Calculations on Ge2SiC (P-4m2) (-3% biaxial strain in the (001) plane) with r2SCAN yield a density of states within about 0.2 eV of the Fermi level of 0.055 states/eV per atom, an energy relative to the unstrained cell of 22.37 meV/atom and a mean in-plane stress, positive in tension of -7.421 GPa. With PBE, we obtain for NiPt$_2$Pd (Pmmm, orthorhombic) (-1.2% axial strain in the [010] direction) a density of states within about 0.2 eV of the Fermi level of 1.556 states/eV per atom, a mean Fermi velocity of 2.717 10⁵ m/s, a spin polarisation near the Fermi level of -37.73 %, a largest spin moment on one atom of 0.861 μB, an energy relative to the unstrained cell of 0.809 meV/atom and a uniaxial stress, positive in tension of -1.339 GPa.